At the r2SCAN level, LiMgZn3P3 (Cm) shows a maximum e_33 over all orientations of 1.23 C/m2, a maximum longitudinal piezoelectric strain coefficient d of 12.9 pC/N, a peak longitudinal piezo voltage constant g of 76.9 mV m/N, a maximum shear piezoelectric coefficient over all crystal orientations of 22.2 pC/N, a d_h of 1.0 pC/N and a maximum piezoelectric coupling k² of a plate's thickness-extension mode of 7.4 %.